Task: estimate the HSE06 result for CdZnGe2As4 in I-4.
Answer: magnetization M 0.00 μB per atom

Q: What does r2SCAN+U give for cubic perovskite AgNiF3 in Pm-3m (remark: has imaginary modes; without LO-TO splitting)?
A: The ω_max(Γ) is 509 cm⁻¹.

Task: estimate the r2SCAN+D3(BJ)-ATM result for As substituting for P (site 5 of 8) in In7GaP8 in Cm (1 in 16) (remark: doubtful: it includes the strain energy of another functional's geometry).
Answer: energy of substitution 0.02 eV

Q: What does r2SCAN+U give for BiNiSbO6 in P42nm?
A: The max. atomic-sphere spin moment m_s is 1.71 μB and the energy of the lowest competing magnetic order relative to the lowest altermagnetic order is -9.7 meV per magnetic atom.